Task: estimate the r2SCAN+U result for FeTiNbO$_{6}$ (space group P4$_{2}$nm).
Answer: unit-cell volume (18 atoms) 196.2 Å³

Q: What does hybrid DFT (HSE06) give for NaPbIrH$_{6}$ (space group F$\bar{4}$3m)?
A: The unit-cell volume (36 atoms) is 411.3 Å³.

Q: What does r2SCAN+D3(BJ)-ATM give for 2H-WSSe?
A: The unit-cell volume is 116.5 Å³ and the number of formula units Z is 2.

Q: What does SevenNet-0 (machine-learned potential) give for Mn$_{3}$Pb (space group P6$_{3}$/mmc)?
A: The unit-cell volume is 134.9 Å³ and the number of formula units Z is 2.

Q: What does DFT (r2SCAN) give for Y3CuS6 (space group P-1)?
A: The unit-cell volume is 222.1 Å³ and the number of formula units Z is 1.

Task: estimate the hybrid DFT (HSE06) result for AlIn$_{3}$PAsSb$_{2}$ (space group Amm2).
Answer: unit-cell volume (16 atoms) 469.4 Å³

Q: What does DFT (r2SCAN) give for ZrGaSi2 (space group Cmcm)?
A: The unit-cell volume is 1443 Å³ and the number of formula units Z is 20.

Task: estimate the DFT (r2SCAN) result for Cd$_{2}$Ge$_{2}$PBi$_{2}$As (space group P1).
Answer: unit-cell volume 230.3 Å³, number of formula units Z 1 and volume per atom 28.79 Å³